DFT results

Task: estimate the r2SCAN meta-GGA result for TiTcO4 (P21/c).
Answer: shear modulus 102 GPa and Young modulus 268 GPa